DFT results

[DFT (PBE)] NaCl-type AgCl: calculated smallest direct gap = 2.898 eV [measured: smallest direct gap 5.15 eV (single crystal, direct transition at zone centre)]
[DFT (PBEsol)] trigonal GaB2As2Sb (#156): calculated smallest direct gap = 0.160 eV
[DFT (PBE)] rhombohedral perovskite CsGeI3: calculated smallest direct gap = 0.414 eV [measured: band gap 1.6 eV]
[DFT-LDA] rhombohedral InAlS3 (#161): calculated smallest direct gap = 1.337 eV
[HSE06@PBE] rhombohedral GaBAs2 (#160) (remark: doubtful: the step to a band edge, which was taken from another method's bands, may not hold here): calculated smallest direct gap = 1.072 eV
[HSE06@PBE] hexagonal MgMoN2 (#194), at 4 gigapascals: calculated smallest direct gap = 2.329 eV
[WC] hexagonal diamond Si: calculated smallest direct gap = 0.967 eV [measured: Si (phase not stated): smallest direct gap 3.4 eV (4.2 K, at the Γ point)]
[r2SCAN meta-GGA] tetragonal LiPN2 (#122), at 5 gigapascals: calculated smallest direct gap = 5.172 eV